{"formula": "AuFe₄V", "sg": "F4̄3m", "xc": "r2SCAN", "calculated energy gap [eV]": 0.00}
{"formula": "KVF₆ (potassium hexafluorovanadate(V))", "sg": "R3̄", "xc": "HSE06", "calculated energy gap [eV]": 5.01}
{"formula": "VO₂F (vanadium dioxyfluoride)", "sg": "P1", "xc": "HSE06", "calculated energy gap [eV]": 3.12}
{"formula": "NpB₆ (neptunium hexaboride)", "sg": "P4/mmm", "xc": "HSE06", "calculated energy gap [eV]": 0.00}
{"formula": "Fe2Mo", "sg": "P63/mmc", "xc": "MS2", "calculated energy gap [eV]": 0.00}
{"formula": "half-Heusler titanium nickel tin", "sg": "F4̄3m", "xc": "HSE06", "calculated energy gap [eV]": 0.60}
{"formula": "C₁₂H₁₀Br₂N₂", "sg": "P2₁/c", "xc": "HSE06", "calculated energy gap [eV]": 3.86}
{"formula": "Cd₂As₃P", "sg": "C2", "xc": "evGW0@PBEsol", "calculated energy gap [eV]": 0.83}
{"formula": "Rb5UF9", "sg": "Cmc21", "xc": "r2SCAN+U", "calculated energy gap [eV]": 1.94}
{"formula": "Ni₄TiP₂ (001)", "sg": "P4₂/mnm", "case": "t_film = 8.8 Å", "xc": "HISS", "calculated energy gap [eV]": 0.00}
{"formula": "AsTeS₂", "sg": "P1", "xc": "HSE06", "calculated energy gap [eV]": 1.51}
{"formula": "Ga₁₂ZnBa₄Ge₄P₆", "sg": "I4̄3m", "xc": "r2SCAN", "calculated energy gap [eV]": 0.90}
{"formula": "Ti8RhPd3", "sg": "P4/mmm", "xc": "r2SCAN", "calculated energy gap [eV]": 0.00}
{"formula": "PdN₄H₆O₄", "sg": "P1̄", "xc": "HSE06", "calculated energy gap [eV]": 3.77}
{"formula": "Nb₃O", "sg": "R3̄c", "xc": "r2SCAN", "calculated energy gap [eV]": 0.00}
{"formula": "MnSbTe", "sg": "P2₁/c", "xc": "WC", "calculated energy gap [eV]": 0.00}
{"formula": "MgAg₂SiSe₄", "sg": "I4̄2m", "xc": "HSE06", "calculated energy gap [eV]": 1.83}
{"formula": "AgCuZnSnTe4", "sg": "I-4", "xc": "r2SCAN", "calculated energy gap [eV]": 0.00}
{"formula": "Ga₂BeGeN₄", "sg": "Pc", "xc": "r2SCAN", "calculated energy gap [eV]": 3.21}
{"formula": "ZrHfCrSe", "sg": "Amm2", "case": "1 + 1 superlattice", "xc": "PBEsol", "calculated energy gap [eV]": 0.00}
{"formula": "Rb₈O₂Cl₃", "sg": "C2/m", "xc": "HSE06", "calculated energy gap [eV]": 0.00}
{"formula": "Bi₂Pd₄Ca₃", "sg": "C2/m", "xc": "r2SCAN", "calculated energy gap [eV]": 0.00}
{"formula": "SnPbCa₂Te₄", "sg": "P4/mmm", "xc": "HSE06", "remark": "without spin-orbit coupling", "calculated energy gap [eV]": 0.75}
{"formula": "BaSiO₃ (barium metasilicate)", "sg": "Pnma", "xc": "HSE06", "calculated energy gap [eV]": 5.93}
{"formula": "C3H7O2N", "sg": "P-1", "xc": "HSE06", "calculated energy gap [eV]": 7.51}
{"formula": "ThSbTe", "sg": "P4/nmm", "xc": "HSE06", "calculated energy gap [eV]": 0.00}
{"formula": "BiZnBaF", "sg": "P4/nmm", "xc": "HSEsol", "calculated energy gap [eV]": 0.00}
{"formula": "AuYO₂ (112̄0)", "sg": "R3̄m", "case": "t_film = 12.4 Å", "xc": "SG4", "calculated energy gap [eV]": 2.46}
{"formula": "BeCu₂GeSe₄", "sg": "I4̄", "xc": "HSE06", "calculated energy gap [eV]": 1.36}
{"formula": "Y6NiPd2", "sg": "P21/c", "xc": "r2SCAN", "calculated energy gap [eV]": 0.00}
{"formula": "Zr₃HfO₈", "sg": "I4̄2m", "xc": "PBE0", "calculated energy gap [eV]": 6.62}
{"formula": "AlGaS₃", "sg": "Cc", "case": "[001] axis strained by +1.5%, remaining dimensions unchanged", "xc": "EV93", "calculated energy gap [eV]": 2.71}